Calculated properties

* La11V4O26 (P-1, no. 2): DFT (r2SCAN) cell volume 657.2 Å³, number of atoms in the cell 41
* LaPtGe2Si (I4mm, no. 107): DFT (r2SCAN) cell volume (10 atoms) 195.9 Å³, volume per atom 19.59 Å³
* AgPdCl3 (C2/m, no. 12): r2SCAN+rVV10 cell volume (Z = 4) 441.2 Å³
* BaSbBiO6 (P312, no. 149): r2SCAN0+SOC cell volume 146.3 Å³, number of atoms in the cell 9
* CoO (P4_2/mmc, no. 131): DFT (PBEsol) cell volume 36.73 Å³, number of atoms in the cell 4
* LaAlSe3 (Pm-3m): DFT (LDA) cell volume (5 atoms) 113.3 Å³
* Ba2Sb2Se5 (P2_1/c, no. 14): MACE-MPA-0 (machine-learned potential) cell volume (Z = 2) 607.6 Å³
* hexagonal close-packed Zr: vdW-DF2 cell volume 49.20 Å³, number of atoms in the cell 2
* Ca2SrTi3O9 (Amm2): rigid-ion Morse (force field) (remark: doubtful) cell volume 348.6 Å³, number of atoms in the cell 30
* YPdAsP (P4/nmm, no. 129): DFT (r2SCAN) cell volume 150.4 Å³, number of atoms in the cell 8
* TiSe5 (Cmcm, no. 63): r2SCAN+D4 cell volume 590.2 Å³, number of formula units Z 4, volume per atom 24.59 Å³
* PdNiGeSi (Pm, no. 6): DFT (PBEsol) cell volume (Z = 2) 110.5 Å³
* Ir3Cu (Pmmm, no. 47): r2SCAN+SOC cell volume 54.60 Å³, number of formula units Z 1
* Sr3Sc3Sb4 (P2_1/m, no. 11): DFT (r2SCAN) cell volume (Z = 2) 651.6 Å³, volume per atom 32.58 Å³
* Sr2SeIBr (P2_1/m, no. 11): DFT (PBE) cell volume 413.0 Å³, number of formula units Z 2
* Li3LaY2Te6 (C2/m, no. 12): r2SCAN+rVV10 cell volume (Z = 2) 705.8 Å³, volume per atom 29.41 Å³
* Sc2Cu5Al (R-3m, no. 166): DFT (r2SCAN) cell volume (hexagonal axes) 342.7 Å³, number of formula units Z 3, volume per atom 14.28 Å³
* PbGaO(PO4) (P2_12_12_1, no. 19): DFT (r2SCAN) cell volume (32 atoms) 425.6 Å³
* Sm2CrGa8 (P4/mmm): DFT (PBE) cell volume 215.6 Å³, number of atoms in the cell 11
* Ba3V4O13 (C2/c, no. 15): hybrid DFT (HSE06) cell volume 1371 Å³, number of atoms in the cell 80
* InSbSeS2 (Pnma, no. 62): r2SCAN+rVV10 cell volume 496.0 Å³, number of atoms in the cell 20, volume per atom 24.80 Å³
* Si7Ge (Cm): PET-OMat-S (machine-learned potential) cell volume 332.2 Å³, number of atoms in the cell 16
* NdOBr (Cmme, no. 67): MACE-MPA-0 (machine-learned potential) cell volume 249.2 Å³, number of atoms in the cell 12
* Ca5CePd6 (Amm2, no. 38): DFT (r2SCAN) cell volume 562.8 Å³, number of formula units Z 2, volume per atom 23.45 Å³